formula, symmetry, case, theory, remark, net spin moment [Bohr magnetons per atom]
W3VSe3Te5, P3m1, -, rev-vdW-DF2, -, 0.07
RuCo2Al, -, "slab model of the (110) surface, about 8 Å thick, with Pt for the outermost Al", HSE06, -, 1.46
B2 LaMg, Pm-3m, -, r2SCAN, -, 0.00
BiNiV2O8, P-3m1, -, r2SCAN+U, -, 0.25
Ba2EuSb2, P-3m1, -, HSE06+SOC, -, 1.39
Fe2Rh8Zn2SnPb3, I4/mmm, +0.8% uniaxial strain along [001], HSE06, "doubtful: the run may have ended in a false, metastable or unconverged electronic or spin state", 0.54
Sc3FeAl3Ge2, P-62m, -, r2SCAN, -, 0.00
MgMnF6, R-3, -, r2SCAN+U, -, 0.38
La(OH)2F, P21/m, -, r2SCAN, -, 0.00
CrZn, P4/nmm, spins up-down-up-down, HSE06, -, 0.00
BaTh2N3F, Pnma, -, r2SCAN+rVV10, -, 0.00
LaMgGeSi, I41/amd, -, r2SCAN, -, 0.00